Q: What does BSE on r²SCAN give for MoNOF7 [Cm, monoclinic]?
A: The N K-edge linear dichroism is 24.15 Mb and the Bethe-Salpeter exciton binding energy Eb of the first N 1s absorption peak is 7.2 eV.